La2CuPtO6 in C2/m | r2SCAN+U | electrons per atom (filled shells, La 5d) 1.1 | band centre from the valence band top (filled shells, La 5d) -3.25 eV | electrons per atom (filled shells, La 4f) 0.2 | band centre from the valence band top (filled shells, La 4f) -2.39 eV | electrons per atom (filled shells, Cu 3d) 9.2 | band centre from the valence band top (filled shells, Cu 3d) -3.85 eV
La₄Pd₂Cu₅ in P2/m | r2SCAN meta-GGA | electrons per atom (filled shells, Cu 3d) 9.7 | band centre from the Fermi level (filled shells, Cu 3d) -3.16 eV
SrCu₂O₂ in I4₁/amd, O self-interstitial (Oᵢ), under the most favorable growth conditions for the defect | r2SCAN with HSE06 band edges | formation energy with Fermi level in mid gap 1.17 eV
Cu₂GaTe₃ in Imm2, (100) surface plane | r2SCAN+rVV10 | work function 5.2 eV
NdBi₂O₄I in P4/mmm, hole carriers | r2SCAN+SOC | Seebeck coefficient at 900 K (doping 1e+18 per cm³) 729 μV/K | Seebeck coefficient at 900 K (doping 1e+19 per cm³) 538 μV/K | Seebeck coefficient at 900 K (doping 1e+20 per cm³) 340 μV/K | Seebeck coefficient at 900 K (doping 1e+21 per cm³) 153 μV/K
Sr₂CuO₂(CO₃) in I4/m | r2SCAN+U | field gradient Vzz (Cu) -7.69 ×10²¹ V/m² | field gradient's asymmetry (Cu) 0.01 | quadrupole coupling size (Cu) 40.9 MHz | highest NQR line (Cu) 20.5 MHz | field gradient Vzz (C) 3.26 ×10²¹ V/m² | field gradient's asymmetry (C) 0.01
Mg₃AuGa₃ in C2/m | r2SCAN meta-GGA | absorption of a small sphere in water (400 to 700 nm) 11 μm²/μm³ | absorption of a small sphere in water (700 to 1350 nm) 3.7 μm²/μm³
Pd₄Si₃Ge in Pm | SevenNet-0 (machine-learned potential) (remark: doubtful: it relaxed to a cell whose proportions differ from the given one's by over 8%) | volume 15 Å³/atom
WRhPtNi in I4̄m2, Cu atom occupying a Pt lattice site (Cu(Pt)), 1 in every 8 substituted | r2SCAN+rVV10 | density of states within about 0.4 eV of the Fermi level 0.659 states/eV per atom
Cs2MgH2F2 in I4/mmm, wavelength: 248, thickness: 2000, diameter: 50, bias: 3, gap: HSE06, bands: semilocal | AMSET (on r2SCAN's bands) | mobility of electrons in the photodiode 15.7 cm²/(V s) | mobility of holes in the photodiode 3.0 cm²/(V s)
SrMg₂Pt₂ in I4/mmm | r2SCAN meta-GGA | plasma frequency 5.21 eV | rms Fermi velocity 8.16 ×10⁵ m/s | resistivity times mean free path 15.5 ×10⁻¹⁶ Ω m² | lowest plasma frequency 4.20 eV | highest plasma frequency 6.80 eV | resistivity times mean free path along best axis 9.49 ×10⁻¹⁶ Ω m²
TaNb₃Ni₁₆Al₄ in P4̄3m | r2SCAN+rVV10 (remark: doubtful: the cell and its end members may not have kept one structure) | energy of mixing from NbNi4Al and TaNi4Al in the F-43m structure -0.227 meV/atom
Zn₂GeTe₄ in I4̄2m | r2SCAN+SOC (remark: The undoped crystal's own electrons and holes change the coefficient by 10 μV/K or more up to 10¹⁸ per cm³ at 600 K and up to 10¹⁹ at 900 K, and the second set's often at heavier doping and lower temperature too. Those values hang on the gap, and on giving electrons and holes the same relaxation time. r2SCAN usually makes a gap too narrow. HSE06 gives these bands a gap of 0.88 eV) | undoped conductivity over relaxation time (a, 300 K) 8.6e-05 ×10¹⁸ per Ω m s | undoped conductivity over relaxation time (a, 600 K) 0.033 ×10¹⁸ per Ω m s | undoped conductivity over relaxation time (a, 900 K) 0.32 ×10¹⁸ per Ω m s | undoped conductivity over relaxation time (c, 300 K) 7.7e-05 ×10¹⁸ per Ω m s | undoped conductivity over relaxation time (c, 600 K) 0.028 ×10¹⁸ per Ω m s | undoped conductivity over relaxation time (c, 900 K) 0.27 ×10¹⁸ per Ω m s
TiNiSi in P6₃mc | GGA-PBEsol | lattice constant a 3.900 Å | lattice constant c 5.951 Å | density 5.706 g/cm³ | mean distance to the nearest neighbour 2.371 Å
Sr₂Au₄Ge₃As in P4̄m2 | r2SCAN meta-GGA | states at the Fermi level 0.39 per eV per atom
α-PbO2-type ZnF₂ | r2SCAN meta-GGA | electron Frohlich coupling 3.17 | electron polaron binding 166 meV | electron polaron mass 0.87 m_e | hole Frohlich coupling 12.2 | mean longitudinal polar phonon 50 meV
Zr2Ta4C3P3 in C2/c | r2SCAN meta-GGA | plasma frequency 3.70 eV | rms Fermi velocity 5.65 ×10⁵ m/s | resistivity times mean free path 21.1 ×10⁻¹⁶ Ω m² | lowest plasma frequency 3.36 eV | highest plasma frequency 3.86 eV | resistivity times mean free path along best axis 19.2 ×10⁻¹⁶ Ω m²
Zr₂Ta₂MoC₅ in Imm2 | vdW-DF3-opt1 | density of states within about 0.2 eV of the Fermi level 0.339 states/eV per atom
MgAl₂GeN₄ in I4̄2m | GGA-PBEsol (remark: without LO-TO splitting) | highest zone-center phonon frequency 716 cm-1
a-Se₀.₄Ge₀.₃₇As₀.₂₃ | r2SCAN+rVV10 (remark: a learned potential made the glass) | density 4.711 g/cm³ | Young's modulus 30.681 GPa | mean coordination 2.970 | mean bond length 2.449 Å | formation energy -0.072 eV/atom
ScHfCu in C2/m | r2SCAN meta-GGA | nearest neighbours (Sc–Cu) 2.78 Å | nearest neighbours (Hf–Cu) 2.82 Å
ZrTiO₄ in I4₁/a, hole carriers | r2SCAN+SOC | Seebeck coefficient at 300 K (doping 1e+18 per cm³) 659 μV/K | Seebeck coefficient at 300 K (doping 1e+19 per cm³) 461 μV/K | Seebeck coefficient at 300 K (doping 1e+20 per cm³) 270 μV/K | Seebeck coefficient at 300 K (doping 1e+21 per cm³) 127 μV/K
NaAg₂AsS₄ in I4̄2m | r2SCAN meta-GGA | mean electron effective mass 0.30 m_e
C18H42O2OsP2 in P-1 | r2SCAN+rVV10 | electrons per atom (filled shells, P 3p) 2.7 | band centre from the valence band top (filled shells, P 3p) -3.99 eV | electrons per atom (filled shells, O 2p) 4.7 | band centre from the valence band top (filled shells, O 2p) -3.16 eV